rhombohedral Gd6O12Se (space group R-3) was studied in HSE06, where its calculated smallest direct gap equals 3.82 eV.